Computed values

Calculations on tetragonal Zn2SeS (P-4m2) with AMSET (r2SCAN's bands fitted to HSE06's, with spin-orbit coupling) yield a Fröhlich scattering fraction for holes in the impurity-free crystal at room temperature of 96 %, an AMSET p-type PF_best/PF_worst at room temperature and the optimal doping for the best axis of 1.0, a maximum p-type power factor along the best axis at room temperature from AMSET of 17.1 μW/(cm K²), a p-type conductivity at p = 10¹⁹ cm⁻³ and 300 K (AMSET) of 59 S/cm and a hole mobility at p = 10¹⁹ cm⁻³ and 300 K (AMSET) of 37 cm²/(V s).